According to DFT-r2SCAN, Na2HPO4 (P21/c) (at a temperature of 300 K) has a percentage ratio of third-order to harmonic forces under classical thermal sampling of 15, a percentage contribution of four-phonon processes to the scattering of heat-carrying phonons of 25 and a wave-like tunneling share of κL in percent of 39.
According to DFT-r2SCAN, ordered Ba0.5Ca0.5P2O6 (P21/c) (at a temperature of 300 K) has a percentage ratio of third-order to harmonic forces under classical thermal sampling of 13.
At the r2SCAN+U level, ZnNiAlO4 (C2/c) (at 600 K) shows a percentage ratio of third-order to harmonic forces under classical thermal sampling of 20, a percentage contribution of four-phonon processes to the scattering of heat-carrying phonons of 6 and a wave-like tunneling share of κL in percent of 6.
According to r2SCAN+rVV10, MoSeS (P-3m1) (at a temperature of 600 K) has a percentage ratio of third-order to harmonic forces under classical thermal sampling of 16, a percentage contribution of four-phonon processes to the scattering of heat-carrying phonons of 4 and a wave-like tunneling share of κL in percent of 0.00.
According to DFT-r2SCAN, SrUO4 (R-3m) (at a temperature of 600 K) has a percentage ratio of third-order to harmonic forces under classical thermal sampling of 18, a percentage contribution of four-phonon processes to the scattering of heat-carrying phonons of 8 and a wave-like tunneling share of κL in percent of 10.
According to r2SCAN+rVV10, YOCl (R-3m) (at 300 K) has a percentage ratio of third-order to harmonic forces under classical thermal sampling of 15, a percentage contribution of four-phonon processes to the scattering of heat-carrying phonons of 4 and a wave-like tunneling share of κL in percent of 1.
According to DFT-r2SCAN, Na2HPO4·H2O (P-1) (at a temperature of 300 K) has a percentage ratio of third-order to harmonic forces under classical thermal sampling of 17.
According to r2SCAN+rVV10, orthorhombic CaCl2 (Pnnm) (at a temperature of 300 K) has a percentage ratio of third-order to harmonic forces under classical thermal sampling of 25, a percentage contribution of four-phonon processes to the scattering of heat-carrying phonons of 22 and a wave-like tunneling share of κL in percent of 9.